Computed values

tetragonal CoPtGeSi (P4mm) | PBEsol | volume of the conventional unit cell (4 atoms): 53.58 Å³
rhombohedral ZnPSe3 (R-3) | HSE06+D3 | unit cell volume (hexagonal axes, Z = 6): 695.8 Å³
rhombohedral Sc4SeTe5 (R-3m) | r²SCAN+rVV10 | cell volume (hexagonal axes): 861.1 Å³ | number of formula units Z: 3
hexagonal LaPt4Zn (P-6m2) | r2SCAN | volume of the conventional unit cell: 110.8 Å³ | number of formula units Z: 1
trigonal BaLaZn2Ge2 (P-3m1) | vdW-DF | volume of the unit cell: 163.2 Å³ | number of atoms in the cell: 6
FeGa2S4 (P-42m) | MACE-MPA-0 (machine-learned potential) (remark: not the ground state) | unit-cell volume: 150.3 Å³ | number of atoms in the cell: 7 | volume per atom: 21.48 Å³
monoclinic Fr3Cu2AgSb2 (C2/m) | r2SCAN | unit cell volume: 602.5 Å³ | number of atoms in the cell: 16
monoclinic Ba2Ru3O10 (C2/m) | r2SCAN | volume of the unit cell: 426.9 Å³ | number of atoms in the cell: 30
Zr16Co2As17 (P-3m1) | r2SCAN | volume of the conventional unit cell: 701.8 Å³ | number of formula units Z: 1
orthorhombic Ba3Mg9Ag2 (Immm) | r2SCAN | volume of the unit cell: 834.7 Å³ | number of atoms in the cell: 28
Co3Pt4Ni (I4/mmm) | PBEsol | unit cell volume (Z = 2): 206.8 Å³ | volume per atom: 12.93 Å³
tetragonal Ca2CrO3Cl (P4/nmm) | r²SCAN+rVV10 | unit-cell volume (14 atoms): 195.3 Å³
orthorhombic BaCoIrAs2 (F222) | PET-OMat-S (machine-learned potential) | cell volume (Z = 4): 419.2 Å³
orthorhombic Fe2PtNi (Cmmm) | PET-OMat-S (machine-learned potential) | unit cell volume: 101.7 Å³ | number of formula units Z: 2
rhombohedral CuCN2 (copper(II) carbodiimide) (R-3m) | r2SCAN | cell volume V (hexagonal axes): 121.0 Å³ | number of atoms in the cell: 12
orthorhombic Ru3Pd2Ge2Si3 (Cmmm) | r2SCAN | cell volume V: 270.1 Å³ | number of atoms in the cell: 20
distorted rutile molybdenum dioxide | r²SCAN+U | cell volume V: 138.7 Å³ | number of atoms in the cell: 12
rhombohedral Ag6PtCl12 (R-3) | r²SCAN+rVV10 | unit cell volume (hexagonal axes): 1287 Å³ | number of formula units Z: 3 | volume per atom: 22.58 Å³
rhombohedral CuGaAl (R-3m) | r2SCAN | cell volume V (hexagonal axes): 282.2 Å³ | number of atoms in the cell: 18
trigonal Cd8Te3Se4S (P3m1) | PBEsol | cell volume V: 478.6 Å³ | number of formula units Z: 1
rhombohedral Hf3TiS8 (R-3m) | PET-OMat-S+D3(BJ) (machine-learned potential) | unit cell volume (hexagonal axes, 36 atoms): 766.3 Å³ | volume per atom: 21.29 Å³
trigonal CsRbSn2P2 (P3m1) | r2SCAN | unit cell volume: 196.0 Å³ | number of formula units Z: 1
HoPd5Ge3 (Amm2) | r2SCAN | unit-cell volume: 295.4 Å³ | number of formula units Z: 2
tetragonal Ag4Br3I (I-42m) | PET-OMat-S (machine-learned potential) | volume of the conventional unit cell (16 atoms): 521.9 Å³
monoclinic Sc3GaIn2N6 (Pm) | PBEsol | conventional cell volume: 136.1 Å³ | number of formula units Z: 1
orthorhombic Sr2ScO2(AsO4) (Cmc21) | r2SCAN | volume of the conventional unit cell (40 atoms): 600.8 Å³ | volume per atom: 15.02 Å³
CuYSn (P63mc) | r2SCAN | unit cell volume: 129.0 Å³ | number of atoms in the cell: 6
triclinic HgVO3 (P-1) | r²SCAN+rVV10 | volume of the conventional unit cell: 140.3 Å³ | number of formula units Z: 2 | volume per atom: 14.03 Å³
LaAg2Sn2 (I4/mmm) | SG4 | unit cell volume (10 atoms): 237.5 Å³
cubic Zr2CrAg (Fm-3m) | r2SCAN | unit-cell volume: 317.3 Å³ | number of atoms in the cell: 16
Ir (iridium) | vdW-DF2 | unit cell volume (4 atoms): 63.13 Å³
Sc8Zr4Ti8N19 (R-3m) | r2SCAN | unit cell volume (hexagonal axes, 117 atoms): 1286 Å³